Simulation summary

According to WC, Ga5AlP4As2 (P3m1, no. 156) (+1% axial strain in the [11-20] direction) has a V/N of 22 Å3/atom. At the r2SCAN and HSE06 level, Ag2CuAuF6 (P-1) shows a low-frequency dielectric constant of 7. According to r2SCAN+U, Sr3NiGe2O8 (P-3m1) has a computed smallest valence-to-conduction band separation at the same k-point of 4.28 eV. At the HSE06 level, LiSrN (Pnma, no. 62) shows a computed smallest valence-to-conduction band separation at the same k-point of 1.66 eV and a computed band gap with SOC of 1.63 eV. At the EAM (force field) level, Ag2Au (I4/mmm, no. 139) (+3% (001) biaxial strain, out-of-plane dimension fixed) shows a lowest optical phonon frequency at Γ (imaginary shown as negative) of 74.18 cm^-1. At the r2SCAN level, Hf3Pd3Al2 (P63/mcm, no. 193) shows an absorption cross section per particle volume (C_abs/V) for a small sphere immersed in water, 400 to 700 nm of 15 μm²/μm³ and an absorption cross section per particle volume (C_abs/V) for a small sphere immersed in water, 700 to 1350 nm of 4.8 μm²/μm³. At the MS2 level, L21 TiFe2Ga shows a net spin moment of 0.2 μB per atom. At the r2SCAN+rVV10 level, C22H16N2O2 (P-1, no. 2) shows an electron band mass of 3.00 m₀. According to r2SCAN+rVV10, AlSbSe4 (C2/m) has an elastic constant C11 of 23.7 GPa, an elastic constant C12 of 16.9 GPa, an elastic constant C13 of 24.4 GPa, an elastic constant C22 of 105 GPa, an elastic constant C23 of 31.3 GPa and an elastic constant C33 of 109 GPa. At the r2SCAN+SOC level, SrCa2PN (P4/mmm, no. 123) (remark: The undoped crystal's own electrons and holes change the coefficient by 10 μV/K or more up to 10¹⁸ per cm³ at 900 K, and the second set's often at heavier doping and lower temperature too. Those values hang on the gap, and on giving electrons and holes the same relaxation time. r2SCAN usually makes a gap too narrow. HSE06 gives these bands a gap of 1.17 eV) shows an intrinsic Seebeck coefficient at 600 K with DOS scattering of -147 uV/K and an intrinsic Seebeck coefficient at 900 K with DOS scattering of -151 uV/K. According to r2SCAN, CuMg(SeO3)2 (C2/m, no. 12) (at 600 kelvin) has a 50% quantile of the κL-weighted phonon frequency distribution of 63 cm^-1 and a 90% quantile of the κL-weighted phonon frequency distribution of 225 cm^-1. At the r2SCAN level, NASICON-type BaTi4(PO4)6 shows a hole Fröhlich coupling constant of 11.7 and an average LO phonon energy of 79 meV. According to r2SCAN+rVV10, Al2(CO3)2(O2) (Pbam, no. 55) has a V/N of 12 Å3/atom. At the r2SCAN level, Ho2CuGe6 (Amm2, no. 38) shows a resistivity × MFP, worst axis of 36.6 ×10⁻¹⁶ Ω m². At the r2SCAN+SOC level, CsPbBrCl2 (P4/mbm) shows an energy separation of the spin-split valence bands of 0.00 meV, a valence-band spin-splitting coefficient α of 0.00 eV Å, a spin splitting ΔCB of 0.00 meV and a conduction-band spin-splitting constant α of 0.00 eV Å. According to r2SCAN, LaY3Mg6 (P21/m, no. 11) has a ⟨V_Bader⟩(La) of 32.4 Å^3, a ⟨V_Bader⟩(Y) of 24.2 Å^3 and a ⟨V_Bader⟩(Mg) of 28.2 Å^3.